First-principles data

When NiCrSr3O6 [No. 167] is calculated with PBE+U, the unit cell volume (hexagonal axes) is 889.0 Å³ and the number of formula units Z is 6.

When TaBa2TlO6 [No. 225] is calculated with r2SCANh, the unit cell volume (40 atoms) is 594.0 Å³.

When PuS [Fm-3m] is calculated with r2SCAN, the unit cell volume is 181.2 Å³ and the number of formula units Z is 4.

We ran vdW-DF2 on IrKCs2H6 [No. 225] and found that its unit cell volume is 729.8 Å³ and its number of formula units Z is 4.